Computed values

Formula; Symmetry; Method; Result
Al4N3As; Amm2; DFT (PBEsol); "unit cell volume 208.0 Å³; number of atoms in the cell 16"
ThGeTe; P4/nmm; r2SCAN meta-GGA; "volume of the unit cell (6 atoms) 165.7 Å³; volume per atom 27.61 Å³"
C₃H₁₂AlN; R3m; optB88-vdW; cell volume (hexagonal axes, Z = 3) 468.7 Å³
AlGaP2; P-4m2; optB88-vdW; "volume of the conventional unit cell 83.80 Å³; number of formula units Z 1; volume per atom 20.95 Å³"
NiCu₂Ga₈; C2/m; r2SCAN meta-GGA; unit-cell volume (22 atoms) 341.2 Å³
Ca₂PdN₂; Cmc2₁; HSEsol; "volume of the conventional unit cell (Z = 4) 276.0 Å³; volume per atom 13.80 Å³"
CsLuO₂; P6₃/mmc; HSE06 hybrid DFT; "unit cell volume 141.7 Å³; number of atoms in the cell 8"
cubic Rb₂GeF₆; -; DFT-LDA; "unit cell volume 543.0 Å³; number of atoms in the cell 36; volume per atom 15.08 Å³"
Co₄ZnSi₃; R3; r2SCAN meta-GGA; cell volume V (hexagonal axes, 24 atoms) 263.5 Å³
Mg₄ZnSSeTe₃; Cm; r2SCAN+D4; "unit cell volume 569.4 Å³; number of atoms in the cell 20"
B₃AlP₃As; Amm2; r2SCAN meta-GGA; "cell volume V 230.5 Å³; number of atoms in the cell 16"
RuGe₂; C2/m; PET-OMat-S (machine-learned potential); unit cell volume (12 atoms) 190.6 Å³
ThHfO₄; I4₁/amd; r2SCAN+rVV10; "unit cell volume 301.9 Å³; number of atoms in the cell 24"
InAsS₃; Cmc2₁; rev-vdW-DF2; "volume of the unit cell 438.8 Å³; number of formula units Z 4"
KTlCu₂Br₄; I222; MACE-MPA-0 (machine-learned potential); unit cell volume (Z = 2) 547.2 Å³
zincblende HgSe; F4̄3m; DFT-LDA; cell volume V (8 atoms) 220.6 Å³
NbCu; P-6m2; DFT (PBE); unit cell volume (Z = 1) 30.84 Å³
CoRhZrTe₆; P2₁/m; r2SCAN+rVV10; "unit cell volume 1830 Å³; number of atoms in the cell 72"
Sn2C; Pmma; r2SCAN meta-GGA; volume of the conventional unit cell (24 atoms) 693.8 Å³
ordered CdTe₀.₂S₀.₈; Cm; HSE06 hybrid DFT; "unit cell volume 1090 Å³; number of atoms in the cell 40"
Hf3GaC2; P63/mmc; r2SCAN meta-GGA; "volume of the conventional unit cell 359.3 Å³; number of atoms in the cell 24"
Ag₃PS₄; Pmn2₁; DFT (PBEsol); "unit cell volume (Z = 2) 331.0 Å³; volume per atom 20.69 Å³"
CdIn₂Se₄; I422; PET-OMat-S (machine-learned potential); "volume of the unit cell (Z = 2) 390.5 Å³; volume per atom 27.89 Å³"
Hf₂GeSeS₄; P2₁/m; r2SCAN meta-GGA; "unit cell volume 388.0 Å³; number of formula units Z 2"